Calculated properties

formula  symmetry  method  result
In4WO5  C2/m  r²SCAN  conventional cell volume (Z = 4) 768.0 Å³
β-SrCN2  R-3m  LDA  conventional cell volume (hexagonal axes, Z = 3) 194.7 Å³; volume per atom 16.22 Å³
MgCd4SSe4  Imm2  GGA-PBEsol  conventional cell volume (20 atoms) 539.2 Å³; volume per atom 26.96 Å³
Si2H8NO2P  P2_1/c  rVV10  conventional cell volume 643.4 Å³; number of atoms in the cell 56
FeCo2Pd  P4mm  PET-OMat-S (machine-learned potential)  conventional cell volume 49.31 Å³; number of atoms in the cell 4
Ga3BN3P  P3m1  r²SCAN  conventional cell volume 92.99 Å³; number of formula units Z 1; volume per atom 11.62 Å³
MgBe3Te4  P-43m  GGA-PBEsol  conventional cell volume 197.8 Å³; number of atoms in the cell 8
Mg2Zn3O5  C2/m  rigid-ion Morse (force field)  conventional cell volume (20 atoms) 184.8 Å³; volume per atom 9.240 Å³
FeCm3O6  Cmc2_1  r2SCAN+U  conventional cell volume (40 atoms) 582.0 Å³
FeRh2Sn  I4/mmm  PET-OMat-S (machine-learned potential)  conventional cell volume 122.0 Å³; number of atoms in the cell 8
YPt5  P6/mmm  revPBE  conventional cell volume (6 atoms) 111.8 Å³; volume per atom 18.64 Å³
HfTi5N6  C2/m  r²SCAN  conventional cell volume (24 atoms) 237.1 Å³
KYIn2I5Cl  P1  PET-OMAD-S (machine-learned potential)  conventional cell volume (Z = 1) 421.3 Å³
CaTiO3  P4mm  GGA-PBE  conventional cell volume 63.97 Å³; number of atoms in the cell 5
KScO2  I-42d  r²SCAN  conventional cell volume 282.9 Å³; number of formula units Z 4; volume per atom 17.68 Å³
LaRuSn  Pnma  r²SCAN  conventional cell volume (Z = 4) 287.9 Å³; volume per atom 23.99 Å³
HoAuIn  P-62m  r²SCAN  conventional cell volume 201.2 Å³; number of formula units Z 3
Ga8Al  P-1  r²SCAN  conventional cell volume (Z = 1) 163.0 Å³; volume per atom 18.11 Å³
ScPd2Cu  P4/mmm  GGA-PBEsol  conventional cell volume 58.49 Å³; number of formula units Z 1; volume per atom 14.62 Å³
CsBaP  P4/nmm  GGA-PBEsol  conventional cell volume 248.0 Å³; number of formula units Z 2
ZrSi3C4  P3m1  r²SCAN  conventional cell volume 188.1 Å³; number of formula units Z 2; volume per atom 11.75 Å³
KAuSe2  P4/mbm  r²SCAN  conventional cell volume (Z = 2) 223.4 Å³
Ag6In  R-3  r²SCAN  conventional cell volume (hexagonal axes, Z = 3) 379.7 Å³; volume per atom 18.08 Å³
KEuAg2As2  P-3m1  PET-OMat-S (machine-learned potential)  conventional cell volume 157.2 Å³; number of formula units Z 1
GaAlAsSb  Pmc2_1  PET-OMAD-S (machine-learned potential)  conventional cell volume 205.7 Å³; number of formula units Z 2
Ge5Si3  P-43m  SOGGA  conventional cell volume 171.1 Å³; number of formula units Z 1; volume per atom 21.39 Å³
Fe4Pd5  I4/mmm  r²SCAN  conventional cell volume 250.5 Å³; number of atoms in the cell 18
PdGe2O6  Pnnm  HSE  conventional cell volume 173.3 Å³; number of formula units Z 2
CeNiGa  Pnma  r²SCAN  conventional cell volume 220.1 Å³; number of atoms in the cell 12
W4Ir3RhCo2  C2  MACE-MPA-0 (machine-learned potential)  conventional cell volume (20 atoms) 285.1 Å³
Na3NiCoMnO6  Cm  r2SCAN+U  conventional cell volume 236.2 Å³; number of atoms in the cell 24
Tl2SI6  Fm-3m  r2SCAN+rVV10  conventional cell volume (Z = 4) 1315 Å³